TASK run on Ge2SiAs3 in C2/m finished: computed E_g,dir^TASK − E_g,fund^TASK = 0.37 eV
TASK run on HgRb2Se4Sn in I-42m finished: computed E_g,dir^TASK − E_g,fund^TASK = 0.24 eV
TASK run on Be2MgP2 in P-3m1 finished: computed E_g,dir^TASK − E_g,fund^TASK = 1.73 eV
TASK run on CdCu2GeS3Se in Cm finished: computed E_g,dir^TASK − E_g,fund^TASK = 0.00 eV
TASK run on Ba2Zn2TiN4 in P42/mcm finished: computed E_g,dir^TASK − E_g,fund^TASK = 0.80 eV